Computed values

Q: What does HSE06 + spin-orbit coupling give for holes in CaTe2O5 (P21/c)?
A: The Seebeck coefficient (1e+18 cm⁻³ doping, 300 K) is 667 uV/K, the Seebeck coefficient (1e+19 cm⁻³ doping, 300 K) is 469 uV/K and the Seebeck coefficient (1e+20 cm⁻³ doping, 300 K) is 273 uV/K.